r2SCAN+rVV10 gives rhombohedral GeSb2Te4(0001) on a hexagonal MoS2(0001) substrate a work of separation of 0.285 J/m², a shortest distance across of 3.56 Å and an interface dipole of -0.151 eV.
r2SCAN+rVV10 predicts that hexagonal La(0001) on a cubic SrO(100) substrate (remark: this method failed a lab check: work of separation) has a work of separation of 0.981 J/m².
r2SCAN+rVV10 predicts that P4/mmm FePt(100) on I4/mmm Bi2O2Se(101) (remark: this method failed a lab check: work of separation) has a work of separation of 1.27 J/m².
r2SCAN+rVV10 predicts that rhombohedral NiS(11-20) on an antiperovskite Ti3InN(100) substrate has a work of separation of 3.05 J/m², a shortest distance across of 1.96 Å and a contact potential of 1.76 eV.
r2SCAN+rVV10 predicts that Fm-3m Li3Sb(100) on Pnma Ca2Ge(100), fit 2 has a work of separation of 1.12 J/m², a shortest distance across of 2.52 Å and an interface dipole of 1.13 eV.
r2SCAN+rVV10 predicts that hexagonal TaS2(0001) on an orthorhombic BaGeO3(001) substrate (remark: this method failed a lab check: work of separation) has a work of separation of 0.341 J/m².
r2SCAN+rVV10 predicts that P63mc ZnO(10-10) on R-3c Ga2O3(01-12), fit 2 has a work of separation of 1.31 J/m², a shortest distance across of 1.93 Å and an interface dipole of 0.0441 eV.
r2SCAN+rVV10 gives tetragonal Si3Ge(110) [diamond structure (100)] on a hexagonal ZnO(11-20) substrate a work of separation of 2.71 J/m², a shortest distance across of 1.63 Å and an interface dipole of -0.04 eV.
r2SCAN+rVV10 predicts that tetragonal MgF2(100) on a rock-salt KF(100) substrate has a work of separation of 0.386 J/m², a shortest distance across of 1.98 Å and an interface dipole of 2.78 eV.
r2SCAN+rVV10 predicts that fcc Pt(111) on a monoclinic CoGe(100) substrate has a work of separation of 3.67 J/m², a shortest distance across of 2.42 Å and a contact potential of 1.09 eV.
r2SCAN+rVV10 gives tetragonal Ta3B2(110) on a bcc W(110) substrate a work of separation of 7.16 J/m², a shortest distance across of 2.26 Å and a contact potential of 0.111 eV.
r2SCAN+rVV10 predicts that hexagonal LiPd(10-11) on a trigonal MgI2(0001) substrate (remark: this method failed a lab check: work of separation) has a work of separation of 0.30 J/m².